compound; space group; theory; unscreened plasma frequency [eV]; root mean square (RMS) electron velocity on the Fermi surface [×10⁵ m/s]; interconnect figure of merit ρλ [×10⁻¹⁶ Ω m²]; smallest intraband plasma frequency [eV]; largest principal plasma frequency [eV]; ρλ product along the best axis [×10⁻¹⁶ Ω m²]
Sr2Mg4Sn3Bi; P-4m2; DFT (r2SCAN); 4.18; 14.0; 40.7; 0.25; 5.12; 27.2